* CuZn7Ni8O16 [C2/m]: HSE06 magnetic moment per formula unit 0.00 μB
* orthorhombic NaNb<sub>2</sub>O<sub>4</sub> [Pnnm]: PBE net magnetic moment 0.00 μB per formula unit
* monoclinic SrCu(SeO<sub>3</sub>)<sub>2</sub> [C2/c]: r2SCAN net moment m per formula unit 0.00 μB
* tetragonal PdF<sub>3</sub> [P4<sub>2</sub>nm]: r2SCAN total magnetic moment per formula unit 0.00 μB